DFT results

tetragonal CuAl₃As₂Se₂ in P4̄m2, No. 115
functional: an optimally tuned hybrid (PBE-based)
short-range HFX fraction α_SR (tuned): 27.8 %
quadratic spread of the Wannier function used to tune the functional: 0.65 Å²

triclinic LiSiSe₂ in P1̄, No. 2
functional: an optimally tuned hybrid (PBE-based)
short-range HFX fraction α_SR (tuned): 37.5 %
quadratic spread of the Wannier function used to tune the functional: 2.49 Å²

monoclinic AsSe₂ in C2, No. 5
functional: an optimally tuned hybrid (PBE-based)
short-range HFX fraction α_SR (tuned): 27.2 %
quadratic spread of the Wannier function used to tune the functional: 2.42 Å²